orthorhombic Mn₅Co₃ [Cmmm, No. 65], (100) slab | RPBE | adsorption energy of atomic oxygen at the GGA-RPBE level: -1.052 eV
monoclinic KAgHoCl₅ [C2/c, No. 15] | HSE06 hybrid DFT (remark: 4f levels left out) | calculated bandgap energy: 5.03 eV
trigonal InBi₄Se₇ [P3̄m1, No. 164], biaxial ε_∥ = +1%, (0001) plane | r2SCAN+rVV10 | E(ε) − E(0): 1.020 meV atom⁻¹ | avg. in-plane stress (+ = tension): 0.643 GPa
triclinic Hg₂P₂O₇·2H₂O [P1̄, No. 2], H self-interstitial (Hᵢ) | r2SCAN with HSE06 band edges | (-1/+1) charge transition level above the VBM: 3.07 eV | (-1/+1) charge transition level below the CBM: 0.71 eV
trigonal FeCrIrO₆ [P3̄1c, No. 163], temperature: 600 K | r2SCAN+U | κ_L: 3.0 W/m-K | κ_lat without phonon-isotope scattering: 3.0 W/m-K | lattice thermal conductivity at a grain size of 100 nm: 2.5 W/m-K | thermal diffusivity α (lattice only): 0.79 mm²/s | isochoric volumetric heat capacity: 3.73 MJ/(m³ K) | anharmonic phonon line width in % of frequency (heat-capacity-weighted average): 3.9
monoclinic C₃H₅AgOS₂ [P2₁/c, No. 14] | r2SCAN+rVV10 (remark: without LO-TO splitting) | highest optical phonon frequency at Γ: 3148 cm⁻¹
orthorhombic Ra₂US₄ [Pbam, No. 55] | r2SCAN+rVV10 | electron density-of-states effective mass: 3.6 m_0 | effective DOS N_c (T = 300 K): 1.7e+20 per cm³ | E(next same-spin CB) − E(lowest CB): 0.00 eV | energy separation to the opposite-spin conduction band minimum: 0.80 eV | hole effective mass: 3.3 m_0 | valence band DOS mass: 5.3 m_0
tetragonal CSe₂ [P4₂/mnm, No. 136], pressurized to 1 GPa | HSE06+D3 | calculated bandgap energy: 2.79 eV